## KOH·4H2O (space group P2_1/c)
r2SCAN+rVV10 results
total spin moment: 0.00 μB/formula unit

## FeO (space group I-4m2)
r2SCAN results
total magnetic moment: 0.00 μB/formula unit

## O6 Sc2 W1 (space group P2_12_12)
r2SCAN results
magnetic moment per formula unit: 0.00 μB

## Cd1 Ge2 O5 (space group Pbam)
r2SCAN results
net magnetic moment: 0.00 μB per formula unit